Calculated properties

Crystal  Symmetry  System  Theory  Remark  Direction-averaged optical dielectric constant  Isotropically averaged refractive index n(λ → ∞)
Li6AsP  P-3m1  2/2 superlattice  PBEsol  -  7.283  2.699
Cd3MgS2Se2  R3m  -  PBEsol  doubtful  6.309  2.512
InGa3Al2P4As2  Cm  -  PBEsol  doubtful  10.74  3.277
Al5P2Sb3  C2  -  PBEsol  doubtful  10.86  3.295